Computed values

I-42d CuGaSe2(101) on P-4m2 InGaAs2(100) [zincblende (110)] / r2SCAN+rVV10 / work of separation 0.74 J/m² / shortest distance across 2.28 Å / interface dipole 0.19 eV
Ag3Au2Ga in Pmm2 / r2SCAN / unscreened plasma energy of free electrons 6.64 eV / least unscreened plasma energy over polarisations 6.00 eV / plasmonic quality −ε1/ε2 at 633 nm 1.4 / sunlight absorbed by an opaque piece 24 % / daylight through a 10 nm film 34 % / width of hyperbolic range 0.00 eV
NaVO2F2 in P21, F_O center, 2a (0.41, 0.51, 0.86) / r2SCAN with HSE06 band edges (remark: further charges may be stable; Its formation energy is below zero at every Fermi level, so either the crystal takes up this defect in bulk, or a competing phase that would limit it isn't listed) / emission width at 300 K (hole capture at charge 0) 0.72 eV
Hf2NiIr3Si4 in P-4m2 / r2SCAN / unscreened plasma energy of free electrons 3.80 eV / least unscreened plasma energy over polarisations 3.25 eV / lowest plasmon 21.75 eV / sunlight absorbed by an opaque piece 46 % / daylight through a 10 nm film 29 % / width of hyperbolic range 0.00 eV
YPd2F8 in C2/m / r2SCAN / mean Bader charge (Y) 2.43 e / mean Bader charge (Pd) 1.43 e / mean Bader charge (F) -0.66 e
Pb5Zr4TiO15 in Cm, Tl on Pb's site, site 2a at -0.0 0 0.8, in the growth that favours it most / r2SCAN with HSE06 band edges (remark: further charges may be stable) / formation energy with Fermi level at valence band top (charge +1) 0.31 eV / formation energy with Fermi level at valence band top (charge -1) 1.79 eV
amorphous Co70B15Fe10Zr5 / r2SCAN (remark: a learned potential made the glass; this method failed its lab check) / vibrational thermal conductivity at 300 K 0.87 W/(m K)
Sr2CuGaO3S in P4/nmm, S vacancy, in the growth that favours it most / r2SCAN with HSE06 band edges / formation energy with Fermi level in mid gap 1.78 eV
La2Pt3ZnAl4 in P-4m2 / r2SCAN / interband ε2 (3 eV) 6.9 / interband ε2 (5 eV) 8.3
V3Zn2 in I4/mmm / r2SCAN / log moment slope with log volume 4.42 / hydrostatic bulk modulus 119 GPa
VTi2SiC4 in P3m1 / TM (remark: doubtful: the cell isn't fully relaxed) / formation energy -0.07 eV per atom
CaNi5Se6 in C2/m / PBEsol / formation energy -0.45 eV per atom